Simulation summary

## Ag5Au3O8 (space group P-1, No. 2)
MACE-MPA-0 (machine-learned potential) results
GH: 18.04 GPa
modulus of elasticity (Hill average): 48.24 GPa
frequency of the highest optical mode at Γ in the computed cell: 532.4 1/cm
ΔE_mix vs. C2/c AuO and C2/c AgO: -9.025 meV per atom
ν (Hill average): 0.337
vL (polycrystal): 2.981 km/s

## O3-NaS2V
r²SCAN results
V 3d electron count per atom (filled states): 3.6
centre of gravity of the occupied V 3d states with respect to the Fermi energy: -2.05 eV
S 3p electron count per atom (filled states): 4.9
centre of gravity of the occupied S 3p states with respect to the Fermi energy: -3.30 eV

## BaNiCu2 (space group R3m)
AM05 results
DOS near EF (about ±0.2 eV): 0.556 states/eV per atom
average Fermi velocity: 4.741 10⁵ m/s

## KMo3Se3 (space group P63/m, No. 176), holes
r²SCAN + SOC results
remark: The undoped crystal's own electrons and holes change the coefficient by 10 μV/K or more up to 10²⁰ per cm³ at 300 K, up to 10²⁰ at 600 K and up to 10²⁰ at 900 K, and the second set's often at heavier doping and lower temperature too. Those values, of which some even have their sign reversed, hang on the overlap, and on giving electrons and holes the same relaxation time. r2SCAN can close a real gap. HSE06 gives these bands no gap
maximum PF/τ at 600 K: 0.71 ×10¹⁰ W/(m K² s)
maximum PF/τ at 900 K: 0.032 ×10¹⁰ W/(m K² s)

## Cl5CsPuRb2 (space group Immm, No. 71)
r²SCAN+rVV10 results
bandgap calculated with spin–orbit coupling (SOC): 0.00 eV

## AsBGaSb (space group Pmm2, No. 25)
PBEsol results
isotropic aggregate VS: 2.980 km/s
elastic Debye temperature θD: 361.1 K

## spinel Ga2O4Zn (space group Fd-3m, No. 227)
PBEsol results
incompressibility: 187 GPa
experiment: bulk modulus = 233 GPa (spinel)

## AlCoY4 (space group F-43m, No. 216)
r²SCAN results
magnetic moment: 0.00 μB/atom

## Li2O3Pb2 (space group I213, No. 199)
HSE06 results
magnetic moment: 0.00 μB/atom

## La6RuAg5 (space group Cmmm)
r²SCAN results
incompressibility: 58 GPa

## RuZr5 (space group P4/mmm, No. 123)
r²SCAN results
average imaginary part of the interband relative permittivity (800–2500 nm): 48

## CuO4PTl (space group C2/c, No. 15)
r²SCAN results
elastic tensor component C11: 44.9 GPa
elastic tensor component C12: 36.0 GPa
elastic tensor component C13: 9.0 GPa
elastic tensor component C22: 98.9 GPa
elastic tensor component C23: 28.1 GPa
elastic tensor component C33: 38.8 GPa

## AlNOZn (space group Pmc21, No. 26), Li substituting for Zn
r²SCAN with HSE06 band edges results
remark: further charges may be stable
zero-phonon line for electron capture in charge state 0: 2.17 eV
relaxation energy for electron capture in charge state 0: 0.85 eV
mean phonon energy Eph for capture of an electron by the 0 charge state: 67 meV
lower-bound estimate of the Huang–Rhys parameter S for electron trapping in charge state 0: 12.7
configuration-coordinate crossing-point barrier for electron capture by the 0 charge state: 0.51 eV
peak emission energy Eem for electron capture at charge 0 (if radiative): 1.32 eV

## MgPd5Si2Y (space group P4/mmm, No. 123)
r²SCAN results
imaginary part of the interband dielectric function at 3 eV: 11
imaginary part of the interband dielectric function at 5 eV: 7.1

## KN2Np (space group C2/m, No. 12)
r²SCAN results
potassium electric field gradient (Vzz): -4.17 ×10²¹ V/m²
quadrupole asymmetry parameter for potassium: 0.41
K quadrupolar coupling constant CQ (absolute value): 6.09 MHz
highest NQR transition frequency for K: 3.13 MHz
nitrogen electric field gradient (Vzz): -0.69 ×10²¹ V/m²
quadrupole asymmetry parameter for nitrogen: 0.57

## ordered Ag2Se0.5S0.5 (space group P4mm, No. 99)
r²SCAN results
mh* (ab plane): 0.46 m_0
hole effective mass along c: 0.62 m_0